Formula, Space group, Method, RPA equilibrium volume [Å³ per atom]
Ta3BeB3, Imm2, the RPA on the volume (on r²SCAN's orbitals), 10.56
(H3O)LiSO4, Pna21, the RPA on the volume (on r²SCAN's orbitals), 9.81